Simulation summary

K2WCl6 [C2/m]
functional: r2SCAN+U+rVV10
dNN(W–Cl): 2.38 Å
dNN(K–Cl): 3.18 Å

ScNi2Si2 [No. 139]
functional: phonons alone in PBEsol, at 300 K
300 K mean free path of conduction electrons: 6.7 nm

La2Ge2S [No. 166]
functional: DFT (PBEsol)
ΔEf: -1.32 eV atom⁻¹

AcCuO3 [No. 221]
functional: DFT (r2SCAN)
mean net atomic charge of Cu from Bader analysis: 1.39 e
mean net atomic charge of Ac from Bader analysis: 2.30 e
mean net atomic charge of O from Bader analysis: -1.23 e